Calculated properties

ZnIn3 (R-3m) by DFT-r2SCAN → unit cell volume (hexagonal axes, 12 atoms) 286.1 Å³, volume per atom 23.84 Å³
NaLiAs2F12 (R-3m, No. 166) by DFT-PBE → unit cell volume (hexagonal axes) 745.2 Å³, number of formula units Z 3
face-centered cubic rhodium metal by DFT-r2SCAN → conventional cell volume 55.07 Å³, number of atoms in the cell 4
Na2MgGeS4 (I-42m, No. 121) by DFT-r2SCAN → volume of the unit cell (16 atoms) 330.4 Å³
Cs2PdI3Br3 (P4/mmm) by DFT-r2SCAN → cell volume (Z = 2) 694.1 Å³, volume per atom 38.56 Å³
Hf4NbC5 (I4/mmm, No. 139) by DFT-PBEsol → unit-cell volume 238.8 Å³, number of formula units Z 2, volume per atom 11.94 Å³
Ba4SbAsBr2 (I-4m2, No. 119) by AM05 → conventional cell volume 632.3 Å³, number of formula units Z 2
spinel CuCr2Se4 by DFT-r2SCAN → unit cell volume 1117 Å³, number of formula units Z 8
TaNb2Si2 (P4/mbm) by PET-OMAD-S (machine-learned potential) → unit cell volume (10 atoms) 155.2 Å³
CuTi2SbP2 (Pmm2, No. 25) by SG4 → unit cell volume 93.29 Å³, number of formula units Z 1, volume per atom 15.55 Å³
rock-salt barium telluride by PBE+D3 → unit cell volume 344.2 Å³, number of atoms in the cell 8
InAsSe3 (C2/m, No. 12) by r2SCAN+rVV10 → cell volume V (20 atoms) 498.4 Å³, volume per atom 24.92 Å³